* cubic GaN(110)/monoclinic MgWO4(010): r2SCAN+rVV10 with HSE06 band edges valence band lineup (GaN measured from MgWO4) 1.90 eV, conduction band lineup (GaN measured from MgWO4) 0.09 eV
* Au8 Ba3 Zn3 (C2/m, #12): r2SCAN ΔHf -0.58 eV atom⁻¹
* BaIrZnIn2 (P4/mmm): r2SCAN bulk modulus B 72 GPa
* paralstonite BaCa(CO3)2, nitrogen-on-oxygen substitution (N_O), Wyckoff position 6g (0.19, 0.51, 0.64): HSE06 (remark: further charges may be stable) charge-state transition level (0/−1) referenced to the VBM 2.65 eV, charge-state transition level (0/−1) under the CBM 3.45 eV